{"formula": "V₇Ir", "sg": "I4/mmm, #139", "xc": "SG4", "unit-cell volume (16 atoms) [Å³]": 208.1}
{"formula": "kesterite-type copper zinc tin sulfide", "xc": "PET-MAD-S 1.6 (machine-learned potential)", "conventional cell volume [Å³]": 318.0, "number of formula units Z": 2, "volume per atom [Å³]": 19.88}
{"formula": "ZnIn₂CrO₆", "sg": "P1, #1", "xc": "r2SCAN+U", "unit-cell volume [Å³]": 112.6, "number of atoms in the cell": 10}
{"formula": "LaGa2Ge2", "sg": "P-3m1", "xc": "PBEsol", "volume of the unit cell [Å³]": 110.9, "number of atoms in the cell": 5, "volume per atom [Å³]": 22.18}
{"formula": "Au₃Mg₂", "sg": "P3̄m1, #164", "xc": "SevenNet-0 (machine-learned potential)", "volume of the unit cell [Å³]": 102.5, "number of formula units Z": 1}
{"formula": "Ga₄SnSe₇", "sg": "Pc, #7", "xc": "AM05", "volume of the conventional unit cell [Å³]": 648.2, "number of atoms in the cell": 24}
{"formula": "LiMnF₃", "sg": "R3̄, #148", "xc": "MACE-MPA-0 (machine-learned potential)", "remark": "not the ground state", "cell volume V (hexagonal axes, Z = 6) [Å³]": 366.4}
{"formula": "Ga₄N₂PAs", "sg": "I4̄2m, #121", "xc": "PBEsol", "unit-cell volume (16 atoms) [Å³]": 254.0, "volume per atom [Å³]": 15.88}